Simulation summary

Crystal; Symmetry; Theory; Result; lab value
α-NaFeO2; R-3m; r²SCAN+U; "density ρ 4.33 g/cm^3; formation energy ΔEcp relative to the most competing phases -52 meV atom⁻¹"; NaFeO2 (phase not stated): density = 4.05 g/cm³
AgCa3Sr4; #123; r2SCAN; "relative change in magnetic moment per unit volumetric strain, (dM/M)/(dV/V) 11.6; hydrostatic bulk modulus 16.5 GPa"; -
Sb5Te2; #139; r²SCAN+D3(BJ); near-Fermi-level density of states (DOS, window half-width ≈ 0.2 eV) 0.410 states/eV per atom; -
gamma′-Ni3Al; Pm-3m; rVV10; formation energy per atom -0.42 eV/atom; formation enthalpy = -153 kJ/mol (298 K, Knudsen effusion mass spectrometry)
quadruple perovskite BiMn7O12; #12; r²SCAN+U; "plasma frequency 2.00 eV; vF,rms 3.47 ×10⁵ m/s; interconnect figure of merit ρλ 46.7 ×10⁻¹⁶ Ω m²; ħω_p,min 1.67 eV; plasma frequency along the direction where it is highest 2.17 eV; resistivity–mean free path product along the best axis 40.3 ×10⁻¹⁶ Ω m²"; -
MgNaP; #129; r2SCAN; cell volume per atom 21.7 Å^3/atom; -
LiVH4P4O14; P-1; r²SCAN+U+rVV10; "O 2p electron count per atom (filled states) 4.9; occupied O 2p band centre relative to the VBM -4.58 eV"; -
Cr5GeB2; I4/mcm; r2SCAN; "shear modulus μ 139 GPa; Young's modulus of elasticity 321 GPa; ν 0.15; density ρ 6.72 g/cm^3; hydrostatic bulk modulus 152 GPa; A^U 0.06"; -